Simulation summary

(110) tetragonal MnNi₂Ga₃ surface (P4/mmm, no. 123), film thickness 7.7 Å; N12; spin polarisation near the Fermi level -5.13 %; largest spin moment on one atom 3.179 μB